Simulation summary

Formula & Symmetry & System & Method & Median free path (heat carriers) [nm] & Median speed (heat carriers) [km/s] & Median lifetime (heat carriers) [ps] \\
\hline
hexagonal Cu1 Ge1 La3 S7 & P6$_3$ & for T = 600 K & r2SCAN & 26 & 2.4 & 8.4 \\
cubic Be3 Mn4 O12 S1 Si3 & P-43n & for T = 600 K & r²SCAN+U & 77 & 3.3 & 16 \\
SrScAsH2 & Cmcm & at 600 K & r2SCAN & 13 & 2.7 & 5.4 \\
monoclinic Ba1 Br2 O6 & C2/c & for T = 300 K & r2SCAN & 12 & 2.0 & 5.7 \\
tetragonal Cd1 Cu2 O4 & I4$_1$/a & for T = 300 K & r2SCAN & 48 & 2.9 & 15 \\
BaHBr & P4/nmm & at 600 K & r²SCAN+rVV10 & 7.3 & 1.7 & 4.4 \\
triclinic Ga1 Se2 & P1 & for T = 600 K & r²SCAN+rVV10 & 16 & 1.9 & 7.7 \\
orthorhombic F1 O1 Sm1 & Pnma & for T = 300 K & r2SCAN & 5.2 & 2.2 & 2.2 \\
monoclinic Bi1 La1 O4 & P2$_1$/c & for T = 300 K & r2SCAN & 36 & 2.4 & 13 \\
tetragonal As2 Ba1 Ge1 & I-42d & for T = 300 K & r²SCAN+rVV10 & 6.9 & 1.7 & 4.1 \\
Ca2GaAlO5 & Ima2 & at 300 K & r2SCAN & 36 & 4.2 & 7.9 \\
triclinic Na4 O4 Si1 & P-1 & for T = 600 K & r2SCAN & 4.6 & 3.3 & 1.4 \\
tetragonal Ag1 Tb1 Te2 & P-42$_1$m & for T = 300 K & r²SCAN+rVV10 & 29 & 1.5 & 16 \\
hexagonal Ba2 Cu1 Mg2 P3 & P6$_3$/mmc & for T = 300 K & r2SCAN & 11 & 2.5 & 7.7 \\
CeRu4As12 & Im-3 & at 300 K & r2SCAN & 37 & 2.7 & 13 \\
D022 VNi3 & I4/mmm & at 300 K & r2SCAN & 19 & 2.6 & 8.0 \\
monoclinic As2 La1 P1 & Pm & for T = 300 K & r2SCAN & 30 & 2.2 & 13 \\
monoclinic Ba2 P2 S6 & P2$_1$/c & for T = 300 K & r²SCAN+rVV10 & 40 & 1.9 & 18 \\
orthorhombic As1 Ga1 Sr1 & Pnma & for T = 300 K & r²SCAN+rVV10 & 19 & 2.1 & 8.4 \\
LaFe3(BO3)4 & R32 & at 300 K & r²SCAN+U & 11 & 2.8 & 3.8 \\
K3ZrIr2O9 & P63/mmc & at 300 K & r2SCAN & 25 & 2.9 & 8.6 \\
orthorhombic O1 Sn1 Sr1 Te1 & Pnma & for T = 300 K & r²SCAN+rVV10 & 12 & 1.8 & 6.7 \\
B20 RuGe & P213 & at 300 K & r2SCAN & 34 & 2.8 & 11 \\
trigonal Ba1 O8 Pd1 V2 & P-3 & for T = 300 K & r2SCAN & 10 & 2.3 & 4.8 \\